Calculated properties

Crystal, Space group, Functional, Remark, Result
AuLaSe₂, C2/m, r²SCAN, -, unit-cell volume (8 atoms) 244.9 Å³
BiAlCsH, P3m1, HISS+SOC, -, volume of the unit cell (4 atoms) 120.0 Å³
Al₂Au₂MgBa, P3̄m1, GGA-PBEsol, -, volume of the conventional unit cell (6 atoms) 136.0 Å³
Sn₂CuSrSe₄, Cmcm, r²SCAN+rVV10, -, unit cell volume 804.2 Å³; number of formula units Z 4
Zr₂MgN₃, Immm, r²SCAN, -, unit cell volume (Z = 2) 139.0 Å³
Zr₃HfO₈, Pm, MACE-MPA-0+D3(BJ) (machine-learned potential), -, unit cell volume 145.1 Å³; number of formula units Z 1; volume per atom 12.09 Å³
MoGa2, P63/mmc, PET-MAD-S 1.6 (machine-learned potential), -, conventional cell volume (Z = 4) 197.7 Å³
Sn₃AuRh₄, P4/mmm, r²SCAN, -, cell volume (Z = 1) 132.1 Å³
SrGe₃, P6₃/mmc, r²SCAN, -, cell volume 189.2 Å³; number of formula units Z 2; volume per atom 23.65 Å³
VPd2Pt, P4/mmm, SevenNet-l3i5 (machine-learned potential), -, unit-cell volume 59.91 Å³; number of formula units Z 1
TaHf₃N, Pm3̄m, TM, -, cell volume 86.17 Å³; number of atoms in the cell 5; volume per atom 17.23 Å³
Ga₂VTi₃N₂, P3m1, r²SCAN, -, unit cell volume (8 atoms) 100.8 Å³
Ni₃SnGe₂, P6/mmm, r²SCAN, -, unit cell volume (6 atoms) 88.67 Å³; volume per atom 14.78 Å³
MoVN₂, P6₃/mmc, MACE-MPA-0 (machine-learned potential), -, unit cell volume (8 atoms) 75.20 Å³; volume per atom 9.400 Å³
KAlS2, C2/c, HSEsol, -, conventional cell volume 420.2 Å³; number of formula units Z 4; volume per atom 26.26 Å³
Sn₂Cd₂As₃Sb, C2, LDA, -, volume of the conventional unit cell 457.1 Å³; number of formula units Z 2
LiSrAs, Pnma, r²SCAN, -, cell volume (12 atoms) 278.5 Å³
SnO₂ (tin dioxide), P4₂/nmc, r²SCAN, doubtful, volume of the conventional unit cell 68.39 Å³; number of atoms in the cell 6
SnGe₂Si₂C, P1, GGA-PBEsol, -, unit-cell volume (Z = 2) 228.1 Å³; volume per atom 19.01 Å³
layered lithium iron(III) oxide, -, r²SCAN+U, -, unit cell volume (hexagonal axes) 109.8 Å³; number of atoms in the cell 12; volume per atom 9.150 Å³
ZnCdO₂, P4/mmm, r²SCAN+rVV10, -, unit cell volume 47.74 Å³; number of formula units Z 1
Sc₂O₂S (scandium oxysulfide), I4/mmm, GGA-PBEsol, -, volume of the unit cell 137.5 Å³; number of formula units Z 2
CoIrNb, P6₃/mmc, r²SCAN+rVV10, -, unit cell volume 82.21 Å³; number of formula units Z 2
CsMgBr3, P63/mmc, PET-OMat-S (machine-learned potential), -, cell volume V (Z = 2) 351.3 Å³; volume per atom 35.13 Å³
K₃B₆O₁₀Cl (KBOC), R3m, revTPSS, -, "unit cell volume (hexagonal axes, Z = 3) 799.2 Å³"
Sn2SeTe, R-3m, r²SCAN+rVV10, -, cell volume (hexagonal axes) 349.8 Å³; number of formula units Z 3; volume per atom 29.15 Å³
Au₅Ag₂Sr₄, P2/m, r²SCAN, -, volume of the conventional unit cell 291.9 Å³; number of atoms in the cell 11
CrTiNa₂S₄, P2/m, mBEEF, doubtful: the cell isn't fully relaxed, unit cell volume (8 atoms) 146.0 Å³
chalcopyrite ZnGeAs2, I-42d, LAK, -, unit cell volume 380.1 Å³; number of atoms in the cell 16
PdNiBaAs₂, I4/mmm, r²SCAN, -, unit cell volume 423.6 Å³; number of atoms in the cell 20
NiMoO₄ (nickel molybdate), I4₁md, r²SCAN+U, -, unit cell volume 258.2 Å³; number of formula units Z 4
VSn3, I4/mmm, r²SCAN+D3(BJ)-ATM, -, unit cell volume 182.5 Å³; number of atoms in the cell 8